First-principles data

According to r2SCAN+U, MnIn$_2$CrO$_6$ [P1, no. 1] has an electron mass (at 3° from a) of 1.5 m_e and an electron mass (at 3° from c) of 2.1 m_e. At the r2SCAN+U level, Sr2UAmO6 [P21/c] shows an electron mass (along b) of 4.4 m_e, an electron mass (at 11° from the normal to the bc plane) of 5.6 m_e and an electron mass (at 11° from c) of 9.7 m_e. At the r2SCAN+U+rVV10 level, Mg$_2$VCl$_6$ [C2/m, no. 12] shows an electron mass (along b) of 2.1 m_e. According to r2SCAN+rVV10, magnesium hexafluoroantimonate [P$\bar{1}$, no. 2] has an electron mass (normal to the ac plane) of 0.77 m_e, an electron mass (at 3° from [10−1]) of 0.81 m_e and an electron mass (at 27° from [101]) of 0.83 m_e. According to r2SCAN+rVV10, Cs$_2$CaHg$_2$Se$_4$ [C2/m, no. 12] has an electron mass (along b) of 0.21 m_e, an electron mass (at 5° from the normal to the bc plane) of 0.28 m_e and an electron mass (at 5° from c) of 0.37 m_e. According to r2SCAN+rVV10, C$_{13}$H$_{18}$F$_3$NO$_4$ [P2$_1$, no. 4] has an electron mass (along b) of 4.1 m_e. According to r2SCAN+rVV10, CsMgInCl$_6$ [P312, no. 149] has an electron mass (in the ab plane) of 0.96 m_e and an electron mass (along c) of 1.0 m_e. According to r2SCAN meta-GGA, F7 K2 Mg2 Rb1 [#139] has an electron mass (in the ab plane) of 0.57 m_e and an electron mass (along c) of 0.74 m_e. At the r2SCAN+U+rVV10 level, RbBiVI$_6$ [P312, no. 149] shows an electron mass (in the ab plane) of 1.5 m_e and an electron mass (along c) of 1.0 m_e. According to r2SCAN+rVV10, SrAg$_2$TeSe [P3m1, no. 156] has an electron mass (in the ab plane) of 0.17 m_e and an electron mass (along c) of 0.15 m_e. According to r2SCAN+rVV10, C$_4$H$_4$N$_2$O$_2$ [Pbca, no. 61] has an electron mass (along c) of 2.0 m_e, an electron mass (along b) of 2.2 m_e and an electron mass (along a) of 3.6 m_e. According to r2SCAN+rVV10, C$_{14}$H$_{15}$FN$_4$O$_4$ [P$\bar{1}$, no. 2] has an electron mass (along a) of 3.6 m_e. At the r2SCAN+rVV10 level, KPSeS2 [Immm] shows an electron mass (along c) of 0.51 m_e, an electron mass (along a) of 0.59 m_e and an electron mass (along b) of 1.5 m_e. According to r2SCAN meta-GGA, CsTe$_2$O$_6$ [R$\bar{3}$m, no. 166] has an electron mass (in the ab plane) of 0.70 m_e and an electron mass (along c) of 0.13 m_e. According to r2SCAN+rVV10, Al$_2$SbP [P$\bar{4}$m2, no. 115] has an electron mass (in the ab plane) of 0.33 m_e and an electron mass (along c) of 0.22 m_e. At the r2SCAN meta-GGA level, Ga$_3$Am(BO$_3$)$_4$ [C2, no. 5] shows an electron mass (at 7° from a) of 16 m_e, an electron mass (at 7° from the normal to the ab plane) of 37 m_e and an electron mass (along b) of 40 m_e. At the r2SCAN+rVV10 level, Rb3CaPb2Cl9 [P-3m1] shows an electron mass (in the ab plane) of 0.71 m_e and an electron mass (along c) of 1.5 m_e. According to r2SCAN+rVV10, C$_{26}$H$_{30}$N$_4$O$_9$ [C2, no. 5] has an electron mass (along b) of 5.5 m_e. According to r2SCAN+U+rVV10, Rb$_3$W$_2$Cl$_9$ [P6$_3$/mmc, no. 194] has an electron mass (in the ab plane) of 4.2 m_e and an electron mass (along c) of 5.5 m_e. At the r2SCAN+U level, K4CoO4 [P42/nmc] shows an electron mass (in the ab plane) of 47 m_e. According to r2SCAN+rVV10, SCl2 [P212121] has an electron mass (along b) of 0.93 m_e, an electron mass (along a) of 4.5 m_e and an electron mass (along c) of 6.0 m_e. At the r2SCAN+rVV10 level, TlPdPS$_4$ [I4/mcm, no. 140] shows an electron mass (in the ab plane) of 1.2 m_e and an electron mass (along c) of 0.49 m_e. At the r2SCAN+rVV10 level, Ba3 S6 Tl1 U1 [#167] shows an electron mass (in the ab plane) of 5.2 m_e and an electron mass (along c) of 3.8 m_e. According to r2SCAN+U+rVV10, AuTiF6 [C2/m] has an electron mass (along b) of 9.6 m_e and an electron mass (along c) of 15 m_e. At the r2SCAN meta-GGA level, AlNbO4 [Pnc2] shows an electron mass (along c) of 3.1 m_e, an electron mass (along b) of 5.8 m_e and an electron mass (along a) of 14 m_e. At the r2SCAN+rVV10 level, Tl$_4$Pm$_3$BiS$_8$ [R$\bar{3}$m, no. 166] shows an electron mass (in the ab plane) of 0.47 m_e and an electron mass (along c) of 0.35 m_e. According to r2SCAN+rVV10, C13H13NOS [P21] has an electron mass (along b) of 8.7 m_e, an electron mass (at 2° from c) of 16 m_e and an electron mass (at 2° from the normal to the bc plane) of 28 m_e. At the r2SCAN meta-GGA level, Bi2 Ce1 Np1 O8 [#2] shows an electron mass (at 3° from the normal to the bc plane) of 3.8 m_e and an electron mass (at 3° from b) of 9.4 m_e. At the r2SCAN+rVV10 level, NaTl$_3$In$_2$Cl$_6$ [C2/m, no. 12] shows an electron mass (at 17° from [10−1]) of 0.31 m_e, an electron mass (along b) of 0.46 m_e and an electron mass (at 14° from [101]) of 0.72 m_e. According to r2SCAN+rVV10, BaSrMnS3 [Pnma] has an electron mass (along b) of 0.52 m_e, an electron mass (along a) of 0.64 m_e and an electron mass (along c) of 0.86 m_e. According to r2SCAN+rVV10, CsErHgS$_3$ [Cmcm, no. 63] has an electron mass (along c) of 0.31 m_e, an electron mass (along a) of 0.35 m_e and an electron mass (along b) of 0.63 m_e. According to r2SCAN meta-GGA, LaF3 [Pnma] has an electron mass (along a) of 19 m_e.